First-principles data

At the r2SCAN+U shifted to the HSE06 gap level, BiNiO(AsO$_{4}$) (P-1) shows a long-wavelength index of refraction of 2.05, an ε$_{∞}$ of 4.19, a refractive index at 589 nm of 2.10, a Δn (long-wavelength limit) of 0.064, a birefringence at 589 nm of 0.070 and an Abbe value of 27. According to r2SCAN meta-GGA, Cu$_{3}$InO$_{6}$ (Cmmm) (remark: without LO-TO splitting) has an ω$_{max}$(Γ) of 673 cm^-1. According to DFT (PBEsol), the (11-20) face of CrIr$_{2}$Pd (R-3m) (13.4 Å film) has a density of states within about 0.2 eV of the Fermi energy of 1.033 states/eV per atom. According to DFT-LDA, BaSrZnN$_{2}$ (I4mm) has a ΔE$_{f}$ of -0.9 eV atom⁻¹. At the r2SCAN meta-GGA level, Sc$_{3}$VC$_{3}$ (Cmcm) shows a V/N of 14 Å^3/atom. According to r2SCAN meta-GGA, LuAgCu$_{3}$In$_{3}$Si$_{4}$S$_{16}$ (P-4) has a theoretical density of 3.79 g/cm3, a decomposition energy (negative if stable) of 34 meV/atom and a cohesive energy (E$_{coh}$) of 4.08 eV atom⁻¹. At the r2SCAN meta-GGA level, Ca3Pd2Al3 (Pnma) shows a ħω_p of 2.08 eV, an rms Fermi velocity ⟨v_F²⟩^(1/2) of 2.84 ×10⁵ m/s, a bulk resistivity × electron mean free path of 34.7 ×10⁻¹⁶ Ω m², a plasma frequency along the direction where it is lowest of 1.86 eV, a largest principal plasma frequency of 2.44 eV and a product of resistivity and electron mean free path along the most favourable axis of 27.6 ×10⁻¹⁶ Ω m². According to r2SCAN meta-GGA, Ba2Sc2O5 (P4/mmm) has an ε$_{∞}$ of 4.14, an ionic dielectric constant of 22.1, a refraction index of 2.04, a birefringence δ of 0.022, a reflectivity below the band gap of 0.116 and an electronic polarizability volume of 17.2 Å³ per formula unit. At the MACE-MPA-0 (machine-learned potential) level, DyPtSi3 (I4mm) shows a lowest optical-branch frequency at the BZ center (negative for an imaginary mode) of 66.76 cm^-1. According to r2SCAN+U, TiNb$_{3}$O$_{2}$Cl$_{7}$ (C2/c) has an effective density of states for holes at T = 300 K of 1.2e+20 cm⁻³, a spacing between the uppermost valence band and the next one of like spin of 0.00 eV and a depth of the opposite-spin valence-band top below the VBM of 0.00 eV. According to r2SCAN meta-GGA, GeP2 (Pa-3) (remark: without LO-TO splitting) has an ω$_{max}$(Γ) of 490 cm^-1. According to r2SCAN with HSE06 band edges, a H interstitial defect in Zn$_{5}$SeS$_{4}$ (I-4m2) (in the growth that favours it most) has a defect formation energy E^f for a mid-gap Fermi level of 2.11 eV. According to r2SCAN+rVV10 with HSE06 band edges, Cl on F's site in Sb2F7 (P21/m) (site 4f at 0.09 0.01 0.78, in the growth that favours it most) (remark: further charges may be stable) has a formation energy at the VBM for charge state +2 of -2.13 eV and a formation energy at the VBM for charge state 0 of 0.93 eV. At the HISS level, BaTiAs$_{2}$ (P6$_{3}$/mmc) (+1.2% biaxial strain in the (0001) plane) shows a V/N of 25 Å^3/atom. According to r2SCAN meta-GGA, SrMg$_{3}$Ir$_{2}$ (P6/mmm) has an ε$_{2}$ at 0.5 eV excluding the intraband (Drude) term of 36, an ε$_{2}$ at 0.75 eV excluding the intraband (Drude) term of 32, an ε$_{2}$ at 1 eV excluding the intraband (Drude) term of 29, an ε$_{2}$ at 1.25 eV excluding the intraband (Drude) term of 23, an ε$_{2}$ at 1.5 eV excluding the intraband (Drude) term of 16 and an ε$_{2}$ at 2 eV excluding the intraband (Drude) term of 17. According to r2SCAN meta-GGA, ZrTi$_{5}$Sn$_{3}$ (P6$_{3}$/mcm) has an electronic density of states N(E$_{F}$) with SO coupling of 0.10 per eV per atom.